Simulation summary

CaHfO3 (R-3, #148) / OFR2 / unit cell volume (hexagonal axes) 397.8 Å³ / number of formula units Z 6 / volume per atom 13.26 Å³
ZrCo6Ga6 (Immm, #71) / DFT (r2SCAN) / unit cell volume (Z = 2) 347.1 Å³